| Formula | Symmetry | System | Method | Remark | Result |
|---|---|---|---|---|---|
| LaP₀.₅₁₁Sb₀.₄₈₉ | Fm3̄m, no. 225 | random substitutional alloy | r2SCAN+rVV10 | - | average La–Sb bond length 3.21 Å; average La–P bond length 3.08 Å |
| cubic SrPd₂(100)/t-HfO₂(001) junction | - | - | r2SCAN+rVV10 | - | minimum interfacial distance 2.27 Å; interface dipole barrier -0.650 eV |
| Rb₃CmBr₆ | P2₁/c, no. 14 | - | r2SCAN+rVV10 | - | mean atomic volume 39 Å3/atom |
| Mn-Ru-Al-Ga compound Mn₄Ru₂Al₃Ga₃ | I4/mmm, no. 139 | - | HSE06 | doubtful: it relaxed to a cell whose proportions differ from the given one's by over 8% | magnetic moment 1.3 Bohr magnetons per atom |
| Ir2InAl | P4/mmm | - | HSE06 | - | theoretical E_gap 0.0 eV |
| sodium thorium arsenide Na₂ThAs₂ | P3̄m1, no. 164 | - | PBEsol | - | lowest ω_opt(Γ) (< 0 if imaginary) 108.8 cm-1; orientationally averaged electronic relative permittivity εr,∞ 10.54; orientationally averaged refractive index in the long-wavelength limit 3.246 |
| Na₂HPS₄ | P1, no. 1 | - | PBEsol | - | transverse sound velocity vt of the polycrystalline aggregate 1.657 km s⁻¹; Debye temperature from elastic wave velocities 196.6 K |
| LiCaAlN2 | P21/c | - | r2SCANh | - | theoretical minimum direct band gap 4.01 eV; ρ_calc 2.99 g cm⁻³; decomposition energy ΔEd (compound minus competing phases) -24 meV atom⁻¹ |